Calculated properties

Crystal	Space group	Method	Remark	Result
V8Co	I4/mmm, No. 139	r2SCAN+rVV10	-	unit cell volume (Z = 2) 228.2 Å³
Sr2PbO4	Cmce	SevenNet-0 (machine-learned potential)	-	unit cell volume (28 atoms) 467.6 Å³
Li6BeSi2	P3m1	r2SCAN	-	cell volume 120.6 Å³; number of formula units Z 1; volume per atom 13.40 Å³
copper	Fd-3m, No. 227	MACE-MPA-0 (machine-learned potential)	-	unit cell volume 306.0 Å³; number of atoms in the cell 24; volume per atom 12.75 Å³
La2Pd3Zn6	P-62m, No. 189	r2SCAN	-	conventional cell volume 210.0 Å³; number of formula units Z 1; volume per atom 19.09 Å³
BC8 tin	-	PBE	-	unit-cell volume 528.0 Å³; number of atoms in the cell 16
KI	Cmcm	r2SCAN+rVV10	-	unit cell volume 322.1 Å³; number of formula units Z 4
Heusler Co2FeSi	-	r2SCAN0	-	volume of the conventional unit cell (16 atoms) 175.0 Å³
Hf2FeIr5B2	P4/mbm, No. 127	r2SCAN	-	cell volume 270.6 Å³; number of formula units Z 2; volume per atom 13.53 Å³
Hg3ZnTe4	P-43m, No. 215	HSEsol	-	unit cell volume 259.0 Å³; number of formula units Z 1
CsBeBr3	Cmc21, No. 36	PET-OMat-S+D3(BJ) (machine-learned potential)	doubtful: it relaxed to a cell whose proportions differ from the given one's by over 8%	unit cell volume 645.3 Å³; number of formula units Z 4
TiTaWCo	F-43m, No. 216	EAM (force field)	-	unit cell volume 254.5 Å³; number of atoms in the cell 16
Ti2In2N	R-3m, No. 166	r2SCAN	-	unit cell volume (hexagonal axes, 15 atoms) 246.7 Å³; volume per atom 16.45 Å³
Y2Cu2Te3S	Cm, No. 8	PBEsol	-	cell volume 393.5 Å³; number of formula units Z 2
AlH2(BH4)	Pban, No. 50	r2SCAN+D4	-	unit cell volume 114.2 Å³; number of atoms in the cell 16
lithium aluminum disulfide	R-3m, No. 166	PBEsol	-	cell volume V (hexagonal axes) 230.8 Å³; number of atoms in the cell 12